Simulation summary

With r²SCAN, we obtain for CsAgTcF6 (space group P-31c) a Weiss constant θ of -3.0 K.

Calculations on Na4Ni3O10Sb2 (space group C2/m, monoclinic) with r2SCAN+U yield a Weiss constant θ of 13 K.

With r2SCAN+U, we obtain for CrO6SbSn (space group P4_2nm, tetragonal) a Weiss constant θ of -3.1 K.